Calculated properties

r²SCAN run on GaY3S6(010) slab (space group Cmc21), top layer 2 S, then S finished: height of occupied surface states above the valence-band maximum (VBM) = 1.12 eV, scalar surface stress ½ Tr f (positive if tensile) = -0.7 N/m
r²SCAN run on BeGeN2(010) slab (space group Pna21), top layer BeGeN2, then BeGeN2 finished: height of occupied surface states above the valence-band maximum (VBM) = 0.15 eV, E_CBM − ESS (lowest unoccupied surface state) = 0.95 eV, scalar surface stress ½ Tr f (positive if tensile) = -0.8 N/m
r²SCAN run on TaInF6(100) slab (space group Fm-3m), top layer F, then InTaF4 finished: height of occupied surface states above the valence-band maximum (VBM) = 0.30 eV, scalar surface stress ½ Tr f (positive if tensile) = 0.1 N/m
r²SCAN run on Sc3YO6(30-1) slab (space group P21/m), top layer 2 O, then O finished: height of occupied surface states above the valence-band maximum (VBM) = 0.34 eV, scalar surface stress ½ Tr f (positive if tensile) = 1.4 N/m